Calculated properties

- Bi$_{6}$O$_{8}$Te (R-3, #148): HSE06 hybrid DFT unit cell volume (hexagonal axes) 988.2 Å³, number of atoms in the cell 45